First-principles data

- tetragonal CaIn$_{2}$Ga$_{2}$ (space group I4/mmm): DFT-r2SCAN interband ε2 (3 eV) 22, interband ε2 (5 eV) 4.2